Computed values

- Cd-Ag-Zn compound Cd<sub>2</sub>AgZn (P4mm): PET-MAD-S 1.6 (machine-learned potential) (remark: doubtful: it relaxed to a cell whose proportions differ from the given one's by over 8%) lowest optical phonon at the zone centre (negative if imaginary) 52.73 cm⁻¹
- Na<sub>2</sub>KPdCl<sub>5</sub>F (Cm): DFT-PBEsol lowest optical phonon at the zone centre (negative if imaginary) -30.59 cm⁻¹